columbite magnesium niobate was studied in r2SCAN meta-GGA, where its thermal expansion coefficient along the a axis at 300 K equals 6.9 ×10⁻⁶ K⁻¹, its b-axis CTE at 300 K equals 6.2 ×10⁻⁶ K⁻¹ and its α_c(300 K) equals 5.8 ×10⁻⁶ K⁻¹.

Within r2SCAN meta-GGA, tetragonal La2Pd2O5 [P42/m] is found to have a thermal expansion coefficient along the a axis at 300 K of 9.4 ×10⁻⁶ K⁻¹, a b-axis CTE at 300 K of 9.4 ×10⁻⁶ K⁻¹ and an α_c(300 K) of 7.2 ×10⁻⁶ K⁻¹.

Within r2SCAN meta-GGA, inverse spinel magnesium indium oxide [P4122] is found to have a thermal expansion coefficient along the a axis at 300 K of 6.3 ×10⁻⁶ K⁻¹, a b-axis CTE at 300 K of 6.3 ×10⁻⁶ K⁻¹ and an α_c(300 K) of 6.2 ×10⁻⁶ K⁻¹.

orthorhombic Nb2B3 [Cmcm] was studied in r2SCAN meta-GGA, where its thermal expansion coefficient along the a axis at 300 K equals 7.8 ×10⁻⁶ K⁻¹, its b-axis CTE at 300 K equals 4.3 ×10⁻⁶ K⁻¹ and its α_c(300 K) equals 4.4 ×10⁻⁶ K⁻¹.